Calculated properties

1. ZrTaSn2S8 (C2/m): r²SCAN cell volume V (24 atoms) 569.1 Å³